Within r2SCAN meta-GGA, tetragonal TbIrSi3 (I4mm, no. 107) (remark: metallic, and in good metals electrons carry most of the heat) is found to have a ratio of bulk to shear moduli (K/G) of 2.10, a speed of longitudinal sound waves of 5.19 km s⁻¹, a transverse sound velocity of 2.80 km s⁻¹, an average sound velocity of 3.13 km s⁻¹, a Debye temperature of 361 K and a minimum lattice thermal conductivity of 0.91 W/(m·K).
hexagonal Ba2Au2AsP (P-6m2, no. 187) was studied in r²SCAN+rVV10 (remark: metallic, and in good metals electrons carry most of the heat), where its ratio of bulk to shear moduli (K/G) equals 1.72, its speed of longitudinal sound waves equals 3.72 km s⁻¹, its transverse sound velocity equals 2.13 km s⁻¹, its average sound velocity equals 2.36 km s⁻¹, its Debye temperature equals 237 K and its minimum lattice thermal conductivity equals 0.50 W/(m·K).
Within r2SCAN meta-GGA, tetragonal SrAg6Sb2 (P4/mmm, no. 123) (remark: metallic, and in good metals electrons carry most of the heat) is found to have a ratio of bulk to shear moduli (K/G) of 4.55, a speed of longitudinal sound waves of 3.08 km s⁻¹, a transverse sound velocity of 1.27 km s⁻¹, an average sound velocity of 1.44 km s⁻¹, a Debye temperature of 152 K and a minimum lattice thermal conductivity of 0.39 W/(m·K).
orthorhombic Ca4Au3Si (Pmm2, no. 25) was studied in r2SCAN meta-GGA (remark: metallic, and in good metals electrons carry most of the heat), where its ratio of bulk to shear moduli (K/G) equals 2.51, its speed of longitudinal sound waves equals 3.48 km s⁻¹, its transverse sound velocity equals 1.77 km s⁻¹, its average sound velocity equals 1.99 km s⁻¹, its Debye temperature equals 202 K and its minimum lattice thermal conductivity equals 0.46 W/(m·K).
triclinic Cu4P3Se4 (P-1, no. 2) was studied in r2SCAN meta-GGA, where its ratio of bulk to shear moduli (K/G) equals 1.70, its speed of longitudinal sound waves equals 3.83 km s⁻¹, its transverse sound velocity equals 2.20 km s⁻¹, its average sound velocity equals 2.44 km s⁻¹, its Debye temperature equals 268 K and its minimum lattice thermal conductivity equals 0.62 W/(m·K).
Within r2SCAN meta-GGA, Ti4ZnGa11 (P4mm) (remark: metallic, and in good metals electrons carry most of the heat) is found to have a ratio of bulk to shear moduli (K/G) of 1.49, a speed of longitudinal sound waves of 5.53 km s⁻¹, a transverse sound velocity of 3.29 km s⁻¹, an average sound velocity of 3.64 km s⁻¹, a Debye temperature of 437 K and a minimum lattice thermal conductivity of 1.1 W/(m·K).
Within r2SCAN meta-GGA, orthorhombic ordered CoSb0.5As0.5 (Pmmn, no. 59) (remark: metallic, and in good metals electrons carry most of the heat) is found to have a ratio of bulk to shear moduli (K/G) of 1.71, a speed of longitudinal sound waves of 5.08 km s⁻¹, a transverse sound velocity of 2.91 km s⁻¹, an average sound velocity of 3.24 km s⁻¹, a Debye temperature of 390 K and a minimum lattice thermal conductivity of 0.99 W/(m·K).
brenkite (Ca2(CO3)F2) was studied in r2SCAN meta-GGA, where its ratio of bulk to shear moduli (K/G) equals 2.23, its speed of longitudinal sound waves equals 6.38 km s⁻¹, its transverse sound velocity equals 3.38 km s⁻¹, its average sound velocity equals 3.78 km s⁻¹, its Debye temperature equals 496 K and its minimum lattice thermal conductivity equals 1.4 W/(m·K).
monoclinic Sr3HfV2O9 (C2, no. 5) was studied in r²SCAN+U, where its ratio of bulk to shear moduli (K/G) equals 1.64, its speed of longitudinal sound waves equals 6.99 km s⁻¹, its transverse sound velocity equals 4.06 km s⁻¹, its average sound velocity equals 4.50 km s⁻¹, its Debye temperature equals 581 K and its minimum lattice thermal conductivity equals 1.6 W/(m·K).
Cs2NaHoCl6 (Fm-3m) was studied in r²SCAN+rVV10, where its ratio of bulk to shear moduli (K/G) equals 1.72, its speed of longitudinal sound waves equals 3.46 km s⁻¹, its transverse sound velocity equals 1.98 km s⁻¹, its average sound velocity equals 2.20 km s⁻¹, its Debye temperature equals 211 K and its minimum lattice thermal conductivity equals 0.43 W/(m·K).
triclinic Bi3V16O32 (P1, no. 1) was studied in r²SCAN+U, where its ratio of bulk to shear moduli (K/G) equals 2.35, its speed of longitudinal sound waves equals 6.53 km s⁻¹, its transverse sound velocity equals 3.40 km s⁻¹, its average sound velocity equals 3.81 km s⁻¹, its Debye temperature equals 503 K and its minimum lattice thermal conductivity equals 1.5 W/(m·K).
Within r²SCAN+rVV10, monoclinic PtCr2O8 (C2/m, no. 12) is found to have a ratio of bulk to shear moduli (K/G) of 1.52, a speed of longitudinal sound waves of 3.71 km s⁻¹, a transverse sound velocity of 2.20 km s⁻¹, an average sound velocity of 2.44 km s⁻¹, a Debye temperature of 312 K and a minimum lattice thermal conductivity of 0.84 W/(m·K).
orthorhombic ZrPt2Cu (Pmmn, no. 59) was studied in r2SCAN meta-GGA (remark: metallic, and in good metals electrons carry most of the heat), where its ratio of bulk to shear moduli (K/G) equals 2.87, its speed of longitudinal sound waves equals 4.54 km s⁻¹, its transverse sound velocity equals 2.21 km s⁻¹, its average sound velocity equals 2.49 km s⁻¹, its Debye temperature equals 296 K and its minimum lattice thermal conductivity equals 0.80 W/(m·K).
La2YSbO7 (Imma) was studied in r2SCAN meta-GGA, where its ratio of bulk to shear moduli (K/G) equals 1.91, its speed of longitudinal sound waves equals 6.54 km s⁻¹, its transverse sound velocity equals 3.63 km s⁻¹, its average sound velocity equals 4.05 km s⁻¹, its Debye temperature equals 492 K and its minimum lattice thermal conductivity equals 1.3 W/(m·K).
Within r2SCAN meta-GGA, tetragonal VIr4Ga3 (I4/mmm, no. 139) (remark: metallic, and in good metals electrons carry most of the heat) is found to have a ratio of bulk to shear moduli (K/G) of 2.75, a speed of longitudinal sound waves of 4.94 km s⁻¹, a transverse sound velocity of 2.45 km s⁻¹, an average sound velocity of 2.75 km s⁻¹, a Debye temperature of 340 K and a minimum lattice thermal conductivity of 0.95 W/(m·K).
Within r²SCAN+U, triclinic MgIn6WO12 (P-1, no. 2) is found to have a ratio of bulk to shear moduli (K/G) of 2.57, a speed of longitudinal sound waves of 5.87 km s⁻¹, a transverse sound velocity of 2.97 km s⁻¹, an average sound velocity of 3.33 km s⁻¹, a Debye temperature of 426 K and a minimum lattice thermal conductivity of 1.2 W/(m·K).